DFT results

Calculations on N$_{6}$Nb$_{4}$TaZr (P3m1) with PET-OMat-S (machine-learned potential) yield a cell volume V (Z = 1) of 134.5 Å³.

With MACE-MPA-0 (machine-learned potential), we obtain for AlCu$_{2}$InO$_{4}$ (P$\bar{3}$m1) a volume of the conventional unit cell (8 atoms) of 98.17 Å³.

Calculations on AlCoPtTi (I$\bar{4}$m2) with PBEsol yield a unit cell volume (8 atoms) of 107.1 Å³.

Calculations on Cd$_{6}$Cs$_{2}$Pd (P$\bar{3}$m1) with r2SCAN yield a unit cell volume of 324.5 Å³ and a number of formula units Z of 1.

Calculations on Ba$_{3}$Br$_{2}$N$_{4}$Sr (P1) with PBEsol yield a unit cell volume of 229.9 Å³, a number of formula units Z of 1 and a volume per atom of 22.99 Å³.

With r2SCAN+SOC, we obtain for AgIr$_{2}$Sn$_{2}$ (P$\bar{3}$m1) a unit cell volume (5 atoms) of 95.00 Å³.

Calculations on CuF$_{6}$Ta (R$\bar{3}$) with r2SCAN+U yield a unit cell volume (hexagonal axes, 24 atoms) of 342.2 Å³ and a volume per atom of 14.26 Å³.

With HSE06, we obtain for AsBi$_{2}$In$_{6}$Ti$_{15}$ (Fmmm) a conventional cell volume of 1742 Å³ and a number of formula units Z of 4.

With r2SCAN, we obtain for Na$_{4}$Ni$_{9}$O$_{16}$Zn$_{3}$ (P$\bar{1}$) a volume of the unit cell (32 atoms) of 301.4 Å³.

Calculations on MgNi$_{6}$Sb (Fm$\bar{3}$m) with r2SCAN yield a unit cell volume of 387.2 Å³ and a number of formula units Z of 4.

With r2SCAN+rVV10, we obtain for O$_{8}$S$_{2}$Te (C2/m) a cell volume (Z = 2) of 292.4 Å³.

Calculations on CdPt$_{3}$ (Cmmm) with HSEsol+SOC yield a unit cell volume of 123.9 Å³, a number of formula units Z of 2 and a volume per atom of 15.48 Å³.

Calculations on VCuGa2 (P4/mmm) with PBEsol yield a unit cell volume (Z = 1) of 52.65 Å³.

With r2SCAN, we obtain for Ag$_{3}$Au$_{2}$Pd (P6/mmm) a volume of the unit cell (Z = 2) of 205.9 Å³.

Calculations on B19 WIr (Pmma) with r2SCAN+SOC yield a volume of the conventional unit cell of 59.49 Å³ and a number of formula units Z of 2.

Calculations on karelianite (O$_{3}$V$_{2}$) with SevenNet-0 (machine-learned potential) yield a cell volume V (hexagonal axes, 30 atoms) of 322.0 Å³ and a volume per atom of 10.73 Å³.

With r2SCAN, we obtain for GaSc (Cmcm) a unit cell volume (Z = 4) of 159.3 Å³ and a volume per atom of 19.91 Å³.

Calculations on Co$_{4}$MgY (F$\bar{4}$3m) with HSEsol yield a volume of the conventional unit cell (Z = 4) of 351.3 Å³ and a volume per atom of 14.64 Å³.

Calculations on Fe$_{5}$Mn$_{3}$Pt$_{2}$ (R$\bar{3}$m) with PBE yield a conventional cell volume (hexagonal axes, 30 atoms) of 383.0 Å³.

Calculations on HfP$_{6}$Y$_{4}$Zr (Cmmm) with PBEsol (remark: doubtful: it relaxed to a cell whose proportions differ from the given one's by over 8%) yield a cell volume V of 487.2 Å³, a number of atoms in the cell of 24 and a volume per atom of 20.30 Å³.

Calculations on Mg2NiIr (Fm-3m) with r2SCAN yield a unit cell volume of 227.5 Å³ and a number of formula units Z of 4.

Calculations on AsGaIn$_{5}$N$_{5}$ (P3m1) with PBEsol yield a cell volume V (12 atoms) of 197.3 Å³.

With rev-vdW-DF2, we obtain for ordered Hf$_{0.5}$Ti$_{0.5}$Br$_{3}$ (P$\bar{3}$1m) a cell volume V of 232.2 Å³, a number of atoms in the cell of 8 and a volume per atom of 29.02 Å³.

With r2SCAN, we obtain for AlIn$_{5}$Sc$_{6}$ (Cmmm) a cell volume (Z = 2) of 522.7 Å³.

Calculations on IrCu (Pm-3m) with LDA yield a unit cell volume of 24.77 Å³ and a number of formula units Z of 1.

With r2SCAN, we obtain for C$_{2}$MoZr (P6$_{3}$/mmc) a unit-cell volume (8 atoms) of 91.36 Å³.

With PBE, we obtain for Be$_{2}$LaSi$_{2}$ (I4/mmm) a unit cell volume of 160.2 Å³ and a number of formula units Z of 2.

Calculations on ordered RhSn$_{0.5}$Ge$_{0.5}$ (Pmmn) with r2SCAN yield a unit cell volume of 137.4 Å³ and a number of atoms in the cell of 8.

Calculations on Ca$_{3}$Ge$_{2}$P$_{4}$ (P2$_{1}$/c) with r2SCAN yield a unit cell volume of 816.1 Å³ and a number of atoms in the cell of 36.

Calculations on CdMg$_{2}$O$_{6}$Zn$_{3}$ (Cm) with MACE-MPA-0 (machine-learned potential) yield a unit cell volume (24 atoms) of 311.8 Å³ and a volume per atom of 12.99 Å³.

Calculations on AuCu3-type ScIn3 (Pm-3m) with PBE yield a unit cell volume of 93.32 Å³ and a number of atoms in the cell of 4.

Calculations on Na2GdSi4 (Ima2) with PBE+U yield a conventional cell volume of 1233 Å³ and a number of atoms in the cell of 56.